Calculated properties

Q: What does r²SCAN+U give for green phase BaTm$_2$CuO$_5$?
A: The field gradient Vzz (Ba) is 11.4 ×10²¹ V/m², the field gradient's asymmetry (Ba) is 0.15, the quadrupole coupling size (Ba) is 64.8 MHz, the highest NQR line (Ba) is 32.5 MHz, the field gradient Vzz (Cu) is -13.4 ×10²¹ V/m² and the field gradient's asymmetry (Cu) is 0.02.

Q: What does r2SCAN give for Nb$_6$Ru$_5$Cu [Immm, No. 71]?
A: The field gradient Vzz (Cu) is 1.73 ×10²¹ V/m², the field gradient's asymmetry (Cu) is 0.14, the quadrupole coupling size (Cu) is 9.19 MHz and the highest NQR line (Cu) is 4.61 MHz.

Task: estimate the r2SCAN result for Ti$_3$Mo$_2$In [P4/mmm, No. 123].
Answer: field gradient Vzz (Mo) 5.19 ×10²¹ V/m², field gradient's asymmetry (Mo) 0.00, quadrupole coupling size (Mo) 2.76 MHz, highest NQR line (Mo) 0.828 MHz, field gradient Vzz (In) -9.86 ×10²¹ V/m² and field gradient's asymmetry (In) 0.00

Task: estimate the r2SCAN result for NiPd$_3$ [I4/mmm, No. 139].
Answer: field gradient Vzz (Ni) 1.85 ×10²¹ V/m², field gradient's asymmetry (Ni) 0.00, quadrupole coupling size (Ni) 7.25 MHz and highest NQR line (Ni) 3.63 MHz